First-principles data

Calculations on Ti5Ge3 (P63/mcm) with r2SCAN meta-GGA yield a magnetic moment of 0.00 μB/formula unit.
Calculations on CaMgTiO4 (Pnma) with r2SCAN meta-GGA yield a magnetic moment per formula unit of 0.00 μB.
Calculations on KRa2IO6 (R-3) with r2SCAN meta-GGA yield a magnetic moment per formula unit of 0.00 μB.
Calculations on LiNiRuGe (Pnma) with r2SCAN meta-GGA yield a magnetic moment of 0.00 μB per formula unit.
Calculations on LaHfSbO6 (P-1) with r2SCAN+rVV10 yield a total magnetic moment per formula unit of 0.00 μB.
Calculations on Cu8Be (I4/mmm) with r2SCAN meta-GGA yield a total magnetic moment of 0.00 μB per formula unit.
Calculations on Al3V3Si2B2O16 (P1) with HSE06 hybrid DFT yield a net magnetic moment of 2.00 μB per formula unit.
With r2SCAN meta-GGA, we obtain for La3CuAl5 (P-62m) a magnetic moment of 0.00 μB per formula unit.
With r2SCAN meta-GGA, we obtain for InNbO3 (R3m) a net magnetic moment of 0.00 μB per formula unit.
Calculations on Nb6AuIn (F4132) with r2SCAN meta-GGA yield a magnetic moment per formula unit of 0.00 μB.
Calculations on BiTiO3Cl (C2/m) with HSE06 hybrid DFT yield a net magnetic moment of 0.00 μB/formula unit.
With r2SCAN meta-GGA, we obtain for LiBiO2 (C2/c) a magnetic moment of 0.00 μB/formula unit.
With r2SCAN meta-GGA, we obtain for SrBe2N2 (I4/mcm) a magnetic moment of 0.00 μB per formula unit.
Calculations on TiNb3O6 (R-3) with r2SCAN meta-GGA yield a magnetic moment per formula unit of 0.00 μB.
With r2SCAN meta-GGA, we obtain for Be2(BO3)Br (R-3c) a magnetic moment per formula unit of 0.00 μB.
With r2SCAN meta-GGA, we obtain for Tl2PtF6 (P-3m1) a total magnetic moment per formula unit of 0.00 μB.
With r2SCAN meta-GGA, we obtain for Cs2Cr2P2O7 (Imm2) (remark: another spin order may be lower) a total magnetic moment per formula unit of 5.99 μB.
With WC, we obtain for Co2PtAl4 (Cm) (remark: another spin order may be lower) a total magnetic moment of 0.61 μB per formula unit.
Calculations on TaO(PO4) (Cc) with r2SCAN meta-GGA yield a magnetic moment of 0.00 μB/formula unit.
Calculations on Ca3Pd4Tl4 (I-43m) with r2SCAN meta-GGA yield a net magnetic moment of 0.00 μB per formula unit.
With DFT (PBEsol), we obtain for HfVS4 (Pc) (remark: another spin order may be lower) a total spin moment per formula unit of 1.00 μB.
With r2SCAN meta-GGA, we obtain for BeSiN2 (Pna21) a magnetic moment per formula unit of 0.00 μB.
Calculations on TlBiCo2Cl8 (R-3) with r2SCAN+U+rVV10 yield a net magnetic moment of 0.00 μB/formula unit.
Calculations on K4PdSe4S (Pmm2) with r2SCAN+rVV10 yield a magnetic moment per formula unit of 0.00 μB.